Calculated properties

Cu$_9$Al$_4$ with Ag substituted for 14 of the 36 Cu atoms by r2SCAN meta-GGA (remark: it fails the test of stability) => volume change vs. the unreacted elements -2.73 %, enthalpy of formation -0.131 eV/atom, energy relative to the lowest-energy decomposition products 0.041 eV/atom